* Sr11PbV24O72 (space group Pm, monoclinic): r²SCAN cell volume (Z = 1) 1349 Å³
* EuGe2-type CaSi2 (space group P-3m1): PET-OMAD-S (machine-learned potential) unit-cell volume 62.03 Å³, number of atoms in the cell 3
* CsMgSb (space group P4/nmm, tetragonal): PET-OMAD-S (machine-learned potential) unit cell volume (Z = 2) 211.0 Å³, volume per atom 35.16 Å³
* CsAsF4 (space group P2_1, monoclinic): r²SCAN volume of the conventional unit cell 241.7 Å³, number of atoms in the cell 12
* NbMo2Au2 (space group I4/mmm): vdW-DF-cx conventional cell volume 164.1 Å³, number of atoms in the cell 10
* CdZn3Se4 (space group P3m1): PET-MAD-S 1.6 (machine-learned potential) cell volume V 193.5 Å³, number of formula units Z 1
* Ba2HfZrP4 (space group P2/m, monoclinic): r²SCAN conventional cell volume 198.4 Å³, number of formula units Z 1, volume per atom 24.80 Å³
* NaRhIrSb2 (space group P4/nmm, tetragonal): r²SCAN cell volume 230.6 Å³, number of formula units Z 2
* Rb2CaSiO4 (space group Pca2_1, orthorhombic): r²SCAN unit cell volume 1131 Å³, number of formula units Z 8
* Nd3Ru4Os2P6 (space group I4/mmm, tetragonal): r²SCAN unit cell volume 497.4 Å³, number of atoms in the cell 30
* Ca2Pd3Bi4 (space group I4/mmm, tetragonal): r2SCAN+rVV10 unit-cell volume 900.4 Å³, number of atoms in the cell 36, volume per atom 25.01 Å³
* La4CoBi2 (space group I4/mmm, tetragonal): SevenNet-l3i5 (machine-learned potential) cell volume (Z = 2) 470.9 Å³
* ScBN2 (space group R3m, rhombohedral): rev-vdW-DF2 conventional cell volume (hexagonal axes, 12 atoms) 119.6 Å³, volume per atom 9.963 Å³
* Zn2SiO5 (space group Imm2, orthorhombic): r²SCAN conventional cell volume (Z = 4) 434.2 Å³
* CoCrO4 (space group I-4): r2SCAN+U conventional cell volume 240.2 Å³, number of formula units Z 2
* MoTlOCl4 (space group C2, monoclinic): rev-vdW-DF2 unit cell volume (Z = 2) 331.7 Å³
* Ti2MoPd3Ge3 (space group Amm2, orthorhombic): HSE03 volume of the unit cell (18 atoms) 275.7 Å³
* HfPt2Se4S2 (space group P1, triclinic): rev-vdW-DF2 (remark: doubtful: the cells may differ in a second way, such as a distortion that only some of them made, so their differences needn't come from the stated change) cell volume V (9 atoms) 195.2 Å³
* orthorhombic MnCoGe: PET-OMat-S (machine-learned potential) unit cell volume (12 atoms) 155.2 Å³
* Rb2Pd3Se4 (space group Fddd): GGA-PBEsol unit-cell volume (72 atoms) 1897 Å³
* Ag2TiF6 (space group P-31m, trigonal): HSE unit-cell volume (9 atoms) 135.5 Å³
* Ba4TiSn3O12 (space group Im-3m, cubic): HSE unit-cell volume (40 atoms) 545.6 Å³
* SrVBi2 (space group I4/mmm, tetragonal): GGA-PBEsol unit cell volume 463.3 Å³, number of formula units Z 4
* Sr2CaO3 (space group P-3m1): revPBE+D3 conventional cell volume 97.04 Å³, number of formula units Z 1